When NaHgPb intermetallic [P-6m2, #187] is calculated with r2SCAN, the formation energy from the elements is -0.2 eV/atom.
When L12 CrPt3 [Pm-3m] is calculated with PBE, the formation energy from the elements is -0.3 eV/atom.
When TiTe2 [P-3m1] is calculated with r²SCAN+D4, the formation energy from the elements is -0.8 eV/atom.
When Cs2AgInBr3Cl3 [Cmmm, #65] is calculated with PET-OMAD-S (machine-learned potential), the formation energy from the elements is -1.3 eV/atom.